First-principles data

| compound | space group | method | lowest optical phonon at the zone centre (negative if imaginary) [cm⁻¹] |
|---|---|---|---|
| barium copper silver germanide Ba2CuAgGe6 | Amm2, #38 | r2SCAN | 73.75 |
| hafnium tin antimonide Hf2SnSb3 | P-4m2, #115 | PET-OMAD-S (machine-learned potential) | 67.74 |